LDA gives a neutral Zn vacancy in Ag8 Ca1 Zn4 in #12 (cell size N_atoms = 26) a density of states within about 0.4 eV of the Fermi level of 0.327 states/eV per atom.

r²SCAN gives the (112) surface of As1 Cu1 Hf1 Si1 in #129 a work function of 4.5 eV.